Calculated properties

Compound, Space group, Case, Method, Remark, Result
Se2S, C2, -, r2SCAN, -, NLO coefficient d_powder 80.9 pm/V; maximum SHG coefficient d for parallel pump and harmonic polarizations 134 pm/V; Miller's ratio 0.218 pm/V
MgAs₂, I4₁22, carbon-for-arsenic substitution, HSE06, -, (+/0) thermodynamic transition level above the valence band edge 0.39 eV; (+/0) thermodynamic transition level below the conduction band edge 1.10 eV; (0/-) thermodynamic transition level above the valence band edge 0.53 eV; (0/-) thermodynamic transition level below the conduction band edge 0.96 eV
TlInSe, -, "(100) thin film, about 11 Å thick (on the ordered crystal's own axes), with Cs for the outermost Tl", vdW-DF2, -, calculated minimum direct band gap 0.531 eV
CuVO₄, Imma, n-type carriers, HSE06+SOC, -, Seebeck coefficient at 600 K and a carrier concentration of 1e+18 cm⁻³ -799 uV/K; Seebeck coefficient at 600 K and a carrier concentration of 1e+19 cm⁻³ -601 uV/K; Seebeck coefficient at 600 K and a carrier concentration of 1e+20 cm⁻³ -402 uV/K; Seebeck coefficient at 600 K and a carrier concentration of 1e+21 cm⁻³ -201 uV/K
ZrV, Pm3̄m, -, r2SCAN, -, formation energy -0.09 eV/atom
Am₂(CN₂)₃, C2/m, -, r2SCAN, -, local magnetic moment on Am 5.52 μB
NbZrN, P4/nmm, on the lattice of NbMoN, vdW-DF3-opt2, -, average DOS within approximately ±0.2 eV of the Fermi level 0.572 states/eV per atom
ZnInGaSe₃S, P1, -, r²SCAN and r²SCAN+rVV10, signs depend on the cell's orientation, electro-optic tensor element r31 0.22 pm/V; electro-optic tensor element r51 -0.19 pm/V; electro-optic tensor element r62 -0.16 pm/V; electro-optic tensor element r32 -0.16 pm/V; electro-optic tensor element r13 -0.12 pm/V; electro-optic tensor element r33 0.12 pm/V